Calculated properties

r²SCAN gives ordered Mg0.8Cd0.2S in #119 (remark: without LO-TO splitting) a highest-frequency Γ mode without LO–TO splitting of 409 cm-1.